DFT results

Calculations on a-Co27N17Ti28W28 with DFT (r2SCAN) (remark: a learned potential made the glass) yield a harmonic heat capacity (100 K) of 0.150 J/(g K), a harmonic heat capacity (150 K) of 0.200 J/(g K), a harmonic heat capacity (200 K) of 0.230 J/(g K), a harmonic heat capacity (250 K) of 0.249 J/(g K), a harmonic heat capacity (300 K) of 0.262 J/(g K) and a harmonic heat capacity (400 K) of 0.276 J/(g K).

Calculations on a-S23Si46Te31 with r²SCAN+rVV10 (remark: a learned potential made the glass) yield a harmonic heat capacity (100 K) of 0.212 J/(g K), a harmonic heat capacity (150 K) of 0.273 J/(g K), a harmonic heat capacity (200 K) of 0.315 J/(g K), a harmonic heat capacity (250 K) of 0.343 J/(g K), a harmonic heat capacity (300 K) of 0.361 J/(g K) and a harmonic heat capacity (400 K) of 0.383 J/(g K).

With r²SCAN+rVV10, we obtain for a-As5S25Sb25Te45 (remark: a learned potential made the glass) a harmonic heat capacity (500 K) of 0.246 J/(g K) and a harmonic heat capacity (600 K) of 0.247 J/(g K).

Calculations on Ni0.7Si0.3 metallic glass with DFT (r2SCAN) (remark: a learned potential made the glass) yield a harmonic heat capacity (500 K) of 0.482 J/(g K) and a harmonic heat capacity (600 K) of 0.489 J/(g K).

With r²SCAN+rVV10, we obtain for a-HfO2-La2O3-SiO2-Al2O3 (16.3 mol% SiO2, 13.4 mol% La2O3 and 2.9 mol% Al2O3, balance HfO2) (remark: a learned potential made the glass) a harmonic heat capacity (500 K) of 0.370 J/(g K) and a harmonic heat capacity (600 K) of 0.384 J/(g K).

Calculations on amorphous Co90Zr10 with DFT (r2SCAN) (remark: a learned potential made the glass) yield a harmonic heat capacity (100 K) of 0.231 J/(g K), a harmonic heat capacity (150 K) of 0.305 J/(g K), a harmonic heat capacity (200 K) of 0.341 J/(g K), a harmonic heat capacity (250 K) of 0.361 J/(g K), a harmonic heat capacity (300 K) of 0.372 J/(g K) and a harmonic heat capacity (400 K) of 0.385 J/(g K).

Calculations on Ni22Ti24Zr54 metallic glass with DFT (r2SCAN) (remark: a learned potential made the glass) yield a harmonic heat capacity (100 K) of 0.233 J/(g K), a harmonic heat capacity (150 K) of 0.282 J/(g K), a harmonic heat capacity (200 K) of 0.305 J/(g K), a harmonic heat capacity (250 K) of 0.316 J/(g K), a harmonic heat capacity (300 K) of 0.322 J/(g K) and a harmonic heat capacity (400 K) of 0.329 J/(g K).

With r²SCAN+rVV10, we obtain for a-Nb2O5-TiO2 (46 mol% Nb2O5, balance TiO2) (remark: a learned potential made the glass) a harmonic heat capacity (100 K) of 0.211 J/(g K), a harmonic heat capacity (150 K) of 0.327 J/(g K), a harmonic heat capacity (200 K) of 0.417 J/(g K), a harmonic heat capacity (250 K) of 0.485 J/(g K), a harmonic heat capacity (300 K) of 0.536 J/(g K) and a harmonic heat capacity (400 K) of 0.603 J/(g K).

Calculations on a-Ga20S44Se36 with r²SCAN+rVV10 (remark: a learned potential made the glass) yield a harmonic heat capacity (100 K) of 0.262 J/(g K), a harmonic heat capacity (150 K) of 0.328 J/(g K), a harmonic heat capacity (200 K) of 0.367 J/(g K), a harmonic heat capacity (250 K) of 0.389 J/(g K), a harmonic heat capacity (300 K) of 0.404 J/(g K) and a harmonic heat capacity (400 K) of 0.419 J/(g K).

Calculations on a-Si0.78B0.22OxNy (N/(N+O) = 0.21) with r²SCAN+rVV10 (remark: a learned potential made the glass; the cells have voids) yield a harmonic heat capacity (500 K) of 1.01 J/(g K) and a harmonic heat capacity (600 K) of 1.08 J/(g K).

With DFT (r2SCAN), we obtain for Cu12Si9W14Zr65 metallic glass (remark: a learned potential made the glass) a harmonic heat capacity (100 K) of 0.179 J/(g K), a harmonic heat capacity (150 K) of 0.217 J/(g K), a harmonic heat capacity (200 K) of 0.234 J/(g K), a harmonic heat capacity (250 K) of 0.243 J/(g K), a harmonic heat capacity (300 K) of 0.249 J/(g K) and a harmonic heat capacity (400 K) of 0.254 J/(g K).

Calculations on a-Sb24Se76 with r²SCAN+rVV10 (remark: a learned potential made the glass) yield a harmonic heat capacity (500 K) of 0.276 J/(g K) and a harmonic heat capacity (600 K) of 0.277 J/(g K).

With r²SCAN+rVV10, we obtain for amorphous Ge26Si7Te67 (remark: a learned potential made the glass) a harmonic heat capacity (500 K) of 0.231 J/(g K) and a harmonic heat capacity (600 K) of 0.232 J/(g K).

With r²SCAN+rVV10, we obtain for amorphous As14Sn11Te75 (remark: a learned potential made the glass) a harmonic heat capacity (500 K) of 0.207 J/(g K) and a harmonic heat capacity (600 K) of 0.208 J/(g K).

Calculations on a-SiO2-B2O3-P2O5 (14.6 mol% B2O3 and 12 mol% P2O5, balance SiO2) with r²SCAN+rVV10 (remark: a learned potential made the glass) yield a harmonic heat capacity (100 K) of 0.276 J/(g K), a harmonic heat capacity (150 K) of 0.423 J/(g K), a harmonic heat capacity (200 K) of 0.551 J/(g K), a harmonic heat capacity (250 K) of 0.660 J/(g K), a harmonic heat capacity (300 K) of 0.754 J/(g K) and a harmonic heat capacity (400 K) of 0.901 J/(g K).

Calculations on a-Ag20S50Sb23Se7 with r²SCAN+rVV10 (remark: a learned potential made the glass) yield a harmonic heat capacity (100 K) of 0.232 J/(g K), a harmonic heat capacity (150 K) of 0.280 J/(g K), a harmonic heat capacity (200 K) of 0.305 J/(g K), a harmonic heat capacity (250 K) of 0.319 J/(g K), a harmonic heat capacity (300 K) of 0.328 J/(g K) and a harmonic heat capacity (400 K) of 0.337 J/(g K).